Simulation summary

Q: What does mBEEF give for CSe2 (space group Pa-3, cubic) (remark: doubtful: it includes the strain energy of another functional's geometry)?
A: The E_f is 0.7 eV/atom.